First-principles data

| formula | symmetry | functional | unit-cell volume [Å³] | number of atoms in the cell |
|---|---|---|---|---|
| trigonal ordered Mg0.25Cd0.25Zn0.5O | P3m1 | PET-OMAD-S (machine-learned potential) | 102.6 | 8 |